DFT (r2SCAN) gives Ag2ZnGa6 [No. 12] a volume-specific absorption cross-section σ_abs/V of a small sphere in H₂O (400–700 nm) of 5.5 μm²/μm³ and a volume-specific absorption cross-section σ_abs/V of a small sphere in H₂O (700–1350 nm) of 1.8 μm²/μm³.
r²SCAN+rVV10 with HSE06 band edges gives Fm-3m yttrium antimonide (100) deposited on Pnna GeAsSe (001) (remark: this method failed a lab check: a barrier's change between two metals on one substrate) an n-type SBH of 0.411 eV and a p-type SBH of 1.87 eV.
DFT (r2SCAN) gives WC-type RuB an E_form of -0.36 eV per atom.
r²SCAN+rVV10 gives Pm-3m ruthenium aluminide (110) covered by P6_3/mmc manganese bismuth (10-10) a separation work of 2.19 J/m^2, a shortest nearest-neighbor distance across the interface of 2.71 Å and a contact potential difference Φ(MnBi) − Φ(RuAl) of -0.402 eV.
PET-OMat-S+D3(BJ) (machine-learned potential) predicts that Mg3Be3Se5Te [P3m1] has a bulk modulus B0 of 57 GPa.
DFT (r2SCAN) predicts that SmCoGa4 [No. 63] has a bulk modulus B0 of 96 GPa.
r²SCAN+rVV10 predicts that R-3m copper gallium oxide (01-12) covered by F-43m copper(I) iodide (100) has a separation work of 0.459 J/m^2, a shortest nearest-neighbor distance across the interface of 2.03 Å and an interface dipole potential of 1.06 eV.
DFT (r2SCAN) predicts that Mg4CdO5 [No. 87] has a crystal density of 4.75 g cm⁻³, an E_hull (compound itself excluded from the hull) of 72 meV per atom and a cohesive energy of 4.77 eV per atom.
DFT (r2SCAN) gives NiSn [No. 191] a 3d orbital population per Ni atom (occupied states) of 8.9, an EF-referenced center of mass of the occupied Ni 3d partial DOS of -2.24 eV, a 5s orbital population per Sn atom (occupied states) of 1.5, an EF-referenced center of mass of the occupied Sn 5s partial DOS of -8.10 eV, a 5p orbital population per Sn atom (occupied states) of 2.8 and an EF-referenced center of mass of the occupied Sn 5p partial DOS of -4.01 eV.
r²SCAN+rVV10 predicts that TeSe2 [No. 164] has a calculated direct band gap of 0.15 eV.
r²SCAN+rVV10 on a learned potential's paths predicts that diffusion of interstitial Na in NaGaCl4 [No. 19] (ion charge: 1, path: the easiest that leads in all three directions) has a migration energy for three-dimensional diffusion of 0.55 eV.
DFT-PBEsol gives the (1 1 0) surface of BaSrSi [No. 216] (8.2 Å thick) a workfunction of 2.77 eV.
HSE06 + spin-orbit coupling predicts that RbCu3S2 [No. 12] has an electrical conductivity per relaxation time σ/τ of the undoped material at 900 K of 0.00057 ×10¹⁸ per Ω m s.
DFT (r2SCAN) gives Li2CuRuF8 [No. 65] an energy above the ground-state hull of 20 meV per atom, a cohesive energy of 4.07 eV per atom and a crystal density of 4.14 g cm⁻³.
MACE-MPA-0 (machine-learned potential) predicts that Ca3ZnO [No. 221] ((110) in-plane biaxial strain of -2%) has a V/N of 22.1 Å³/atom.
r²SCAN+rVV10 gives Rb2AuTaSe4 [No. 70] a 4p orbital population per Rb atom (occupied states) of 6.0, an occupied Rb 4p band center relative to the valence band maximum of -10.78 eV, a 5d orbital population per Au atom (occupied states) of 9.6, an occupied Au 5d band center relative to the valence band maximum of -3.57 eV, a 5d orbital population per Ta atom (occupied states) of 3.8 and a 4p orbital population per Se atom (occupied states) of 4.7.
DFT (r2SCAN) gives Ba2SrSbO6 [No. 225] a closest Sb–O contact distance of 1.97 Å, a closest Sr–O contact distance of 2.38 Å and a closest Ba–O contact distance of 3.08 Å.
DFT (r2SCAN) predicts that Mg4RhGe [No. 15] has a V/N of 20.6 Å³/atom.
r²SCAN+rVV10 gives C8H24F6N2Tc [No. 148] a Tc magnetic moment of 1.73 μ_B and a F magnetic moment of 0.07 μ_B.
GAM predicts that In3Al2P2Sb3 [R3m] (-1.5% biaxial strain in the (0001) plane) has a V/N of 29.7 Å³/atom.
HSEsol predicts that ZnHfO3 [No. 148] has a calculated lowest direct band-gap energy E_dir of 5.902 eV.
DFT (r2SCAN) predicts that BaAl3 [No. 194] has a CIELAB lightness L* of 79, an a* (CIELAB colour) of 0.00, a b* coordinate in CIELAB colour space of -1 and a colour coordinate C* (CIELAB) of 1.
DFT (r2SCAN) predicts that Y2Co4GaGe3 [No. 115] has a closest Co–Ge contact distance of 2.33 Å, a closest Co–Ga contact distance of 2.38 Å and a closest Y–Co contact distance of 3.06 Å.
DFT (r2SCAN) predicts that YSbO4 [No. 15] has an αe of 1.64, a polaron binding energy for electrons of 112 meV, an effective mass of the electron polaron of 0.58 m₀, a hole Fröhlich coupling constant of 5.03, a h⁺ polaron binding energy of 362 meV and an average LO phonon energy of 67 meV.